Calculated properties

When Fr3AmF8 (I4/mmm) is calculated with DFT (r2SCAN), the electron density of states mass is 16 m_e, the effective density of conduction states at 300 K is 1.6e+21 per cm³, the distance to the next conduction band of its spin is 0.00 eV, the distance to the conduction bottom of the other spin is 1.42 eV, the hole mass is 12 m_e and the hole density of states mass is 8.3 m_e.